Calculations on LiOH (space group No. 142) with HSE yield a magnetic moment per formula unit of 0.00 μB.